r2SCAN+rVV10 gives Pnma Ca2SiO4(100) on C2/m ZnV2O6(001) a work of separation of 1.31 J/m², a shortest distance across of 1.82 Å and an interface dipole of -2.32 eV.
r2SCAN+rVV10 predicts that tetragonal zinc thiogallate (100) grown on orthorhombic AlInN2(010) [wurtzite (10-10)] has a work of separation of 0.912 J/m², a shortest distance across of 1.77 Å and an interface dipole of 1.58 eV.
r2SCAN+rVV10 predicts that F-43m InP(111)B on R3m InSe(0001) has a work of separation of 0.351 J/m², a shortest distance across of 2.69 Å and an interface dipole of 0.322 eV.
r2SCAN+rVV10 gives cubic silver bromide (100) grown on hexagonal copper aluminum oxide (10-10) a work of separation of 0.539 J/m², a shortest distance across of 2.70 Å and an interface dipole of -0.0602 eV.
r2SCAN+rVV10 gives Ccce AuSn4(001) on I41/a BaAu2O4(101) (remark: this method failed a lab check: work of separation) a work of separation of 2.46 J/m².
r2SCAN+rVV10 gives tetragonal AlInP2(100) [zincblende (110)] grown on rhombohedral Ba3Nb2O8(01-15) a work of separation of 1.35 J/m², a shortest distance across of 1.79 Å and an interface dipole of 1.40 eV.
r2SCAN+rVV10 gives tetragonal niobium phosphide (103) grown on tetragonal iron platinum (100) a work of separation of 3.58 J/m², a shortest distance across of 2.28 Å and a contact potential of 0.24 eV.
r2SCAN+rVV10 gives hexagonal ruthenium(10-10) grown on tetragonal strontium orthotitanate (001) (remark: this method failed a lab check: work of separation) a work of separation of 1.26 J/m².
r2SCAN+rVV10 predicts that tetragonal zinc germanium arsenide (110) grown on tetragonal copper indium diselenide (110) has a work of separation of 1.32 J/m², a shortest distance across of 2.35 Å and an interface dipole of 0.04 eV.
r2SCAN+rVV10 predicts that cubic YZn(100) grown on hexagonal molybdenum mononitride (10-10) has a work of separation of 3.45 J/m², a shortest distance across of 2.27 Å and a contact potential of -1.32 eV.
r2SCAN+rVV10 predicts that cobalt(0001) in contact with fluorite-structured barium fluoride (110) (remark: this method failed a lab check: a work of adhesion's change between two substrates) has a work of separation of 0.44 J/m², a work of adhesion (at most twice the metal's surface energy) of 0.44 J/m² and a contact angle of 146 degrees.
r2SCAN+rVV10 gives Fm-3m Al(111) on Pm-3m LaZn(110) a work of separation of 1.97 J/m², a shortest distance across of 2.57 Å and a contact potential of 1.01 eV.
r2SCAN+rVV10 predicts that trigonal BaMg2Bi2(0001) grown on rhombohedral magnesium titanate (0001) has a work of separation of 1.38 J/m², a shortest distance across of 2.31 Å and an interface dipole of 2.19 eV.
r2SCAN+rVV10 predicts that Li(110) on Ni2Si(101) (Co2Si structure) (remark: this method failed its lab check) has a work of separation of 2.55 J/m² and a contact angle of 0 degrees.
r2SCAN+rVV10 predicts that cubic lanthanum hexaboride (111) grown on tantalum nitride (11-20) (P-6m2) has a work of separation of 3.31 J/m², a shortest distance across of 2.24 Å and a contact potential of -0.75 eV.
r2SCAN+rVV10 gives monoclinic bismuth scandate (010) grown on cubic lanthanum oxide (110) a work of separation of 1.50 J/m² and a shortest distance across of 2.03 Å.
r2SCAN+rVV10 predicts that tetragonal magnesium fluoride (101) grown on hexagonal tungsten diselenide (0001) has a work of separation of 0.284 J/m², a shortest distance across of 3.07 Å and an interface dipole of 0.260 eV.
r2SCAN+rVV10 gives C-type thulium oxide (110) grown on cubic zinc sulfide (110) a work of separation of 1.49 J/m², a shortest distance across of 1.94 Å and an interface dipole of -2.43 eV.
r2SCAN+rVV10 gives spinel magnesium scandium sulfide (110) grown on cubic cadmium sulfide (110) a work of separation of 0.63 J/m², a shortest distance across of 2.58 Å and an interface dipole of -0.01 eV.
r2SCAN+rVV10 predicts that tetragonal Cu2HgGeS4(001) grown on tetragonal Ga2AsP(001) [zincblende (100)] has a work of separation of 1.49 J/m², a shortest distance across of 2.24 Å and an interface dipole of -0.770 eV.
r2SCAN+rVV10 gives cubic zirconium nitride (100) grown on orthorhombic aluminum tantalate (010) (remark: this method failed a lab check: work of separation) a work of separation of 2.03 J/m².
r2SCAN+rVV10 predicts that orthorhombic zirconium digermanide (021) grown on α-Al(100) has a work of separation of 1.71 J/m², a shortest distance across of 2.40 Å and a contact potential of 0.364 eV.
r2SCAN+rVV10 predicts that orthorhombic dicobalt silicide (101) grown on trigonal CaMg2As2(0001) (remark: this method failed a lab check: work of separation) has a work of separation of 1.88 J/m².
r2SCAN+rVV10 gives Im-3m Li(110) on P-4m2 InGaP2(100) [zincblende (110)] (remark: this method failed a lab check: work of separation) a work of separation of 1.76 J/m².
r2SCAN+rVV10 gives fcc platinum(111) grown on cubic ScPt(111), lattice match 2 a work of separation of 3.77 J/m², a shortest distance across of 2.48 Å and a contact potential of 3.01 eV.
r2SCAN+rVV10 gives Ta(110) on TiSi2(010) (C54 structure) (remark: this method failed its lab check) a work of separation of 4.48 J/m², a work of adhesion (at most twice the metal's surface energy) of 4.48 J/m² and a contact angle of 56 degrees.
r2SCAN+rVV10 predicts that orthorhombic dicalcium germanide (001) grown on monoclinic tantalum oxynitride (100) has a work of separation of 1.31 J/m², a shortest distance across of 2.20 Å and an interface dipole of -2.31 eV.
r2SCAN+rVV10 gives fluorite thorium dioxide (110) grown on marcasite-type osmium diantimonide (110) a work of separation of 0.66 J/m², a shortest distance across of 2.06 Å and an interface dipole of -1.61 eV.
r2SCAN+rVV10 predicts that orthorhombic SrCaSi(001) grown on tetragonal thallium tetrafluoroaluminate (001) has a work of separation of 0.627 J/m², a shortest distance across of 2.44 Å and an interface dipole of 0.0946 eV.
r2SCAN+rVV10 gives Pmmn Cu3Sn(100) on Fm-3m Pd(111) a work of separation of 3.84 J/m², a shortest distance across of 2.61 Å and a contact potential of -0.58 eV.
r2SCAN+rVV10 predicts that orthorhombic arsenic pentoxide (100) grown on tetragonal Ga2AsP(001) [zincblende (100)] has a work of separation of 1.51 J/m², a shortest distance across of 1.86 Å and an interface dipole of 1.12 eV.
r2SCAN+rVV10 predicts that I4/mmm Ba2ZrO4(001) on P-4m2 InGaSb2(001) [zincblende (100)] has a work of separation of 0.762 J/m², a shortest distance across of 1.81 Å and an interface dipole of -2.32 eV.